Calculated properties

We ran DFT-LDA on rhombohedral AlNZr6 (space group R-3) and found that its cell volume V (hexagonal axes, Z = 3) is 453.5 Å³.
We ran r²SCAN on rhombohedral AsNiO4Tl (space group R-3) and found that its cell volume V (hexagonal axes, Z = 6) is 647.6 Å³.
We ran GGA-PBEsol on rhombohedral Ba2BiO6Ta (space group R-3) and found that its cell volume V (hexagonal axes) is 470.2 Å³ and its number of formula units Z is 3.
We ran GGA-PBE on orthorhombic Co4Pr3Si4 (space group Immm) and found that its cell volume V (22 atoms) is 379.7 Å³.